A nanosheet of C in R-3m (4 layers) was studied in rev-vdW-DF2, where its cleavage energy equals 0.40 J/m^2. the zirconium tin sulfide ZrSnS₄ in Cmmm was studied in PET-OMat-S (machine-learned potential), where its volume per atom equals 23.7 Å³ per atom.